| crystal | symmetry | case | theory | remark | result |
|---|---|---|---|---|---|
| Y3GaS6 | Cmc21 | Ga on Y's site, site 8b at 0.18 0.4 0.09 | r²SCAN with HSE06 band edges | - | transition level ε(2+/0) measured from the VBM 1.12 eV; transition level ε(2+/0) measured down from the CBM 1.98 eV; acceptor ionization energy (0/-) 2.27 eV; transition level ε(0/-) measured down from the CBM 0.83 eV; transition level ε(-/2-) measured from the VBM 2.34 eV; transition level ε(-/2-) measured down from the CBM 0.75 eV |
| Zn4BeS5 | I-4m2, No. 119 | F substituting for S, Wyckoff position 2c at (0, 0.5, 0.25) | HSE06 | - | transition level ε(+/-) measured from the VBM 2.56 eV; transition level ε(+/-) measured down from the CBM 1.20 eV |
| anti-ReO3 Cu3N | - | Si substituting for N | r²SCAN with HSE06 band edges | - | transition level ε(+/0) measured from the VBM 0.85 eV; donor ionization energy (+/0) 0.02 eV |
| Ge3SeS2 | P21/m | F on Se's site | r²SCAN+rVV10 with HSE06 band edges | - | transition level ε(+/-) measured from the VBM 0.52 eV; transition level ε(+/-) measured down from the CBM 0.38 eV |
| m-HfO2 | - | Mg-Sn pair (Mg_Hf–Sn_Hf) | PBE0 | the host may rearrange around Mg_Hf–Sn_Hf(+1); a lower state of Mg_Hf–Sn_Hf(+1) may be missing | transition level ε(+/0) measured from the VBM 1.00 eV |
| Sr2CaO3 | P-3m1, No. 164 | La substituting for Sr | HSE06 | - | transition level ε(+/0) measured from the VBM 4.84 eV; donor ionization energy (+/0) 0.03 eV |
| Sr3O(CO4) | I4/mcm | N on O's site, site 16l at 0.12 0.62 0.33 | r²SCAN with HSE06 band edges | - | transition level ε(2+/+) measured from the VBM 1.03 eV; transition level ε(2+/+) measured down from the CBM 5.55 eV; donor ionization energy (+/0) 5.48 eV; acceptor ionization energy (0/-) 2.32 eV; transition level ε(0/-) measured down from the CBM 4.27 eV |
| AgBi4F13 | I-4 | Bi vacancy | HSE06 | - | transition level ε(2-/3-) measured from the VBM 0.81 eV; transition level ε(2-/3-) measured down from the CBM 4.85 eV |
| InGaZnO4 glass | - | interstitial Pt atom, avg. over sites | r2SCAN | the same calculation in HSE06 failed its lab check; a learned potential made the glass; only 2 of 6 sites gave a value | acceptor ionization energy (0/-) 2.31 eV |
| MgCdTe2 | P3m1 | Al on Mg's site | HSE06 | - | transition level ε(+/0) measured from the VBM 2.19 eV; donor ionization energy (+/0) 0.03 eV |
| NdEr3S6 | P21/m, No. 11 | Mg substituting for Nd | r²SCAN with HSE06 band edges | 4f levels left out | transition level ε(+/-) measured from the VBM 0.45 eV; transition level ε(+/-) measured down from the CBM 1.35 eV |
| In3GaN4 | Cm | In vacancy, site 2a at 0 0 0 | r²SCAN with HSE06 band edges | further charges may be stable | transition level ε(3+/2+) measured from the VBM 0.70 eV; transition level ε(3+/2+) measured down from the CBM 0.31 eV; transition level ε(2+/+) measured from the VBM 0.89 eV; transition level ε(2+/+) measured down from the CBM 0.12 eV; transition level ε(+/0) measured from the VBM 1.00 eV; donor ionization energy (+/0) 0.01 eV |
| monoclinic ZrO2 | P21/c | C on O's site next to interstitial H | HSE06 | C_O–H_i(+7) may not be converged; C_O–H_i(+5) may not be converged | transition level ε(7+/5+) measured from the VBM 2.14 eV; transition level ε(7+/5+) measured down from the CBM 3.07 eV |
| Ba3Nb2O2(PO4)4 | P-1, No. 2 | F substituting for O, crystallographic site 2i, (x, y, z) = (0.23, 0.57, 0.6) | r²SCAN with HSE06 band edges | - | transition level ε(+/0) measured from the VBM 3.47 eV; donor ionization energy (+/0) 1.43 eV |
| pyrite-type SnO2 | Pa-3 | Nb on Sn's site | r²SCAN with HSE06 band edges | further charges may be stable | transition level ε(+/0) measured from the VBM 2.56 eV; donor ionization energy (+/0) 0.01 eV |
| Hg2CdSe3 | Cc, No. 9 | vacant Se site, at (0.37, 0.42, 0.12), Wyckoff 4a | HSE06 | further charges may be stable | transition level ε(2+/+) measured from the VBM 0.36 eV; transition level ε(2+/+) measured down from the CBM 0.01 eV; transition level ε(+/0) measured from the VBM 0.37 eV; donor ionization energy (+/0) 0.00 eV |